Simulation summary

Crystal  Space group  Method  Result
tetragonal SrHfPt  P4/nmm, no. 129  r²SCAN  E_hull 24 meV per atom; energy of cohesion 5.41 eV atom⁻¹; N(E_F) 0.76 per eV per atom; γ_bare 5.40 mJ/(mol K²); density 9.40 g/cm^3; E_form (SOC) -0.796 eV atom⁻¹
cubic ScHfCo4  F-43m, no. 216  r2SCAN, quasi-harmonic to first order, at constant pressure, with the electrons' part, if any  C_p(300 K) from r2SCAN 145.2 J/(mol K)
orthorhombic LaPdAl4  Cmcm, no. 63  r²SCAN  E_hull 39 meV per atom; energy of cohesion 4.37 eV atom⁻¹; N(E_F) 0.33 per eV per atom; γ_bare 4.74 mJ/(mol K²); density 5.01 g/cm^3
tetragonal LaVO4  I4_1/a, no. 88  r2SCAN, harmonic, at constant volume  harmonic vibrational heat capacity at 298 K calculated with r2SCAN 113.4 J/(mol K)
cubic RuPtGa2  Fm-3m, no. 225  PBEsol+DMFT  linear specific heat coefficient γ 3.768 mJ/(mol K²)
triclinic Y2Co(SO4)2(TeO3)2  P-1, no. 2  r2SCAN+U  constant-volume heat capacity at 50 K 71 J/(mol K); constant-volume heat capacity at 100 K 174 J/(mol K); constant-volume heat capacity at 200 K 298 J/(mol K); constant-volume heat capacity at 298 K 370 J/(mol K); constant-volume heat capacity at 600 K 464 J/(mol K); constant-volume heat capacity at 1000 K 500 J/(mol K)
monoclinic PdCu2  C2/m, no. 12  r²SCAN  E_hull 6 meV per atom; energy of cohesion 4.07 eV atom⁻¹; N(E_F) 0.31 per eV per atom; γ_bare 2.16 mJ/(mol K²); density 10.18 g/cm^3
hexagonal Nb2BP  P6_3/mmc, no. 194  r²SCAN  E_hull 41 meV per atom; energy of cohesion 6.55 eV atom⁻¹; N(E_F) 0.27 per eV per atom; γ_bare 2.56 mJ/(mol K²); density 6.67 g/cm^3